| Crystal | Space group | Method | Unit cell volume [Å³] | Number of formula units Z |
|---|---|---|---|---|
| Ta₇NbC₂N₂ | Pm | PET-OMat-S (machine-learned potential) | 165.4 | 1 |